Formula & Symmetry & Case & Theory & Computed band-gap energy [eV] \\
\hline
Be(H2PO2)2 & P41212 & - & hybrid DFT (HSE06) & 7.5 \\
cubic CsAg$_{3}$Ca$_{4}$F$_{12}$ & #204 & - & DFT (r2SCAN) & 3.0 \\
monoclinic Ta$_{3}$PdSi$_{3}$ & #12 & on the lattice of Zr3PdSi3 & DFT (PBEsol) & 0.0 \\
triclinic Ta$_{3}$Sb$_{5}$O$_{16}$ & #1 & - & G0W0 with spin-orbit coupling & 4.5 \\